First-principles data

HSE06+SOC gives electrons in CdPtF6 (space group R-3) a Seebeck coefficient (1e+18 cm⁻³ doping, 300 K) of -692 μV/K, a Seebeck coefficient (1e+19 cm⁻³ doping, 300 K) of -494 μV/K, a Seebeck coefficient (1e+20 cm⁻³ doping, 300 K) of -298 μV/K and a Seebeck coefficient (1e+21 cm⁻³ doping, 300 K) of -121 μV/K.
DFT-r2SCAN predicts that Mg<sub>4</sub>Pd<sub>2</sub>Ga<sub>3</sub> (space group C2/m) has a Pd–Ga nearest-neighbor distance of 2.61 Å and a Mg–Pd nearest-neighbor distance of 2.68 Å.
DFT-HSE06 gives Ti3RuO8 (space group Immm) an ε<sub>inf</sub> of 6.80, an index of refraction of 2.61, a birefringence δ of 0.176, a sub-bandgap reflectance of 0.199 and a high-frequency polarizability α<sub>∞</sub> of 19.8 Å³ per formula unit.
DFT-r2SCAN predicts that the 151Eu Mössbauer spectrum of Ra<sub>2</sub>EuUO<sub>6</sub> (space group P2<sub>1</sub>/c) has a Eu IS vs. EuF<sub>3</sub> of -2.6 mm/s.
r2SCAN+U predicts that Pb2MgNpO6 (space group C2/m) has a formation energy relative to the convex hull of 23 meV/atom and a mass density of 9.17 g/cm³.
DFT-r2SCAN predicts that CaMnNiGe<sub>2</sub> (space group I-4m2) has a ρλ product along the least favorable axis of 38.9 ×10⁻¹⁶ Ω m².
r2SCAN+U predicts that BaGdCo2O5 (space group P4/mmm) has a size of the Gd NMR quadrupolar coupling C<sub>Q</sub> of 155 MHz, a maximum gadolinium nuclear quadrupole resonance (NQR) frequency of 77.7 MHz, an electric field gradient V<sub>zz</sub> at Co of -6.69 ×10²¹ V/m², a η of the EFG at Co of 0.66, a size of the Co NMR quadrupolar coupling C<sub>Q</sub> of 67.9 MHz and a maximum cobalt nuclear quadrupole resonance (NQR) frequency of 13.9 MHz.
r2SCAN+U gives CuMn<sub>2</sub>(AsO<sub>4</sub>)<sub>2</sub> (space group P-1) a VB1–VB2 splitting in the spin channel of the VBM of 0.05 eV.